With PBE, we obtain for In3P2Sb (F222, No. 22) a unit cell volume (Z = 4) of 709.5 Å³.